Simulation summary

| formula | symmetry | method | result |
|---|---|---|---|
| rhombohedral Mg5P3 | R-3m | r²SCAN+rVV10 | unit cell volume (hexagonal axes) 465.1 Å³; number of atoms in the cell 24; volume per atom 19.38 Å³ |
| tetragonal ScAgSn2 | P4/mmm | r²SCAN | unit cell volume (Z = 1) 86.44 Å³ |
| trigonal AlGaN2 | P3m1 | MACE-MPA-0 (machine-learned potential) | unit cell volume 44.81 Å³; number of atoms in the cell 4 |
| monoclinic MnBGe | P2_1/m | HISS | unit cell volume (Z = 2) 62.60 Å³ |